First-principles data

RuCoNiAl3 [P4mm] by HSE03 => volume 12.1 Å³ per atom
Cu₂ZnSiSe₂S₂ [Fmm2] by DFT-r2SCAN (remark: signs depend on the cell's orientation) => electrons' part of the Pockels coefficient (r42) -1.08 pm/V, electrons' part of the Pockels coefficient (r23) -1.12 pm/V, electrons' part of the Pockels coefficient (r51) 0.35 pm/V, electrons' part of the Pockels coefficient (r33) -0.83 pm/V, electrons' part of the Pockels coefficient (r13) 0.38 pm/V
SrGa₂ [P6/mmm] by DFT-r2SCAN => formation energy -0.60 eV per atom
zinc blende ZnS, pair made of a sodium substitutional on zinc and a sodium substitutional on zinc by DFT-HSE06 => metastable transition level above valence band (0/-1) 1.27 eV, metastable transition level below conduction band (0/-1) 2.11 eV, metastable transition level above valence band (-1/-2) 0.82 eV, metastable transition level below conduction band (-1/-2) 2.56 eV
HfRhIrCu [Pmmm] by DFT-r2SCAN => elastic constant (C44) 126 GPa, elastic constant (C55) 128 GPa, elastic constant (C66) 116 GPa
CsTaWO6 [Imma] by DFT-HSE06 => theoretical band gap 4.22 eV [observed: CsTaWO6 (defect pyrochlore, Fd-3m): optical gap 3.8 eV (powder, undoped)]
a-ZrO₂ covered by crystalline Cu₃Al by r2SCAN with HSE06 band edges (remark: a learned potential made the glass; doubtful) => hole barrier 4.00 eV
LaIr₂Zn₂ [P4/mmm] by DFT-r2SCAN => electrons per atom (filled shells, Zn 3d) 10, band centre from the Fermi level (filled shells, Zn 3d) -7.25 eV